Compound, Symmetry, Theory, Result
B19 PtV, "Pmma, #51", HSE, unit cell volume (Z = 2) 55.25 Å³
rhombohedral In4HgP4Te, "R3m, #160", GGA-PBEsol, "volume of the conventional unit cell (hexagonal axes, Z = 3) 809.8 Å³; volume per atom 26.99 Å³"
tetragonal MoCaBa2O6, "I4/m, #87", GGA-PBEsol, unit cell volume 289.7 Å³; number of atoms in the cell 20; volume per atom 14.48 Å³
hcp palladium, "P6_3/mmc, #194", GFN1-xTB (tight binding), cell volume V (2 atoms) 31.77 Å³
monoclinic Zn3Se2S, "Cc, #9", r²SCAN, unit cell volume 519.1 Å³; number of atoms in the cell 24
monoclinic Mg2Sr3BaP4, "Cm, #8", vdW-DF3-opt2, volume of the conventional unit cell 547.5 Å³; number of formula units Z 2; volume per atom 27.37 Å³
cubic double perovskite barium zinc tungstate, -, BEEF-vdW, volume of the conventional unit cell 557.2 Å³; number of formula units Z 4; volume per atom 13.93 Å³
cubic PbSc3O, "Pm-3m, #221", GGA-PBEsol, cell volume V (5 atoms) 86.60 Å³
trigonal PNO, "P3_2, #145", PBEsol+D3, conventional cell volume 98.10 Å³; number of formula units Z 3
CuSO4, Pnma, HSE, volume of the conventional unit cell (Z = 4) 278.9 Å³
tetragonal ReCs2BrCl5, "I4mm, #107", r2SCAN+rVV10, conventional cell volume (Z = 2) 540.0 Å³
hexagonal Al2Au6Cu, "P-62m, #189", r²SCAN, volume of the unit cell (Z = 1) 145.7 Å³